{"formula": "Ba2Cu3AuSb4", "sg": "P-4m2", "case": "(001) surface, ending in half a plane of CuAu over Sb", "xc": "r2SCAN", "direction-averaged surface stress (tensile positive) [N/m]": -0.6}
{"formula": "NaNbO2F2", "sg": "P21/c", "case": "(001) surface plane, O termination above NaF", "xc": "r2SCAN", "direction-averaged surface stress (tensile positive) [N/m]": 0.3}
{"formula": "CaSn", "sg": "Cmcm", "case": "(001) surface plane, half a layer of CaSn termination above CaSn", "xc": "r2SCAN", "direction-averaged surface stress (tensile positive) [N/m]": 1.2}
{"formula": "BaCaSn", "sg": "Pnma", "case": "(101) surface plane, BaSn termination above Ba", "xc": "r2SCAN", "direction-averaged surface stress (tensile positive) [N/m]": 0.1}
{"formula": "SrIn3", "sg": "P63/mmc", "case": "(10-10) surface plane, Sr termination above In", "xc": "r2SCAN", "direction-averaged surface stress (tensile positive) [N/m]": -0.1}
{"formula": "Mg5Zn2", "sg": "C2/c", "case": "(100) surface plane, Mg termination above MgZn", "xc": "r2SCAN", "direction-averaged surface stress (tensile positive) [N/m]": 1.1}
{"formula": "CaIr2B2", "sg": "Fddd", "case": "(111) surface plane, Ca termination above B", "xc": "r2SCAN", "direction-averaged surface stress (tensile positive) [N/m]": 1.3}
{"formula": "MgZn2-type DyOs2", "case": "(10-10) surface plane, Dy2Os termination above 2 Os", "xc": "r2SCAN", "direction-averaged surface stress (tensile positive) [N/m]": 3.8}